Calculated properties

orthorhombic Zr3GaN in Cmcm
functional: PET-OMAD-S (machine-learned potential)
volume of the unit cell: 334.5 Å³
number of formula units Z: 4
volume per atom: 16.73 Å³

orthorhombic TiTa2C2 in Immm
functional: HSEsol
volume of the unit cell (10 atoms): 123.9 Å³